We ran r²SCAN+rVV10 on Cs2PaAt6 in Fm-3m and found that its net magnetization is 0.00 μ_B/atom.
When Mn2CoS5O in Cm is calculated with rVV10, the net magnetization is 0.59 μ_B/atom.
When IrVO3 in P-1 is calculated with r²SCAN+U (remark: the magnetic order is undecided), the net magnetization is 0.21 μ_B/atom.
When the (100) surface of FeNi4 in C2/m (7.1 Å film) is calculated with DFT (PBEsol), the net magnetization is 1.07 μ_B/atom.
When CuMn2O4 in I41/amd is calculated with r²SCAN+U, the net magnetization is 1.00 μ_B/atom.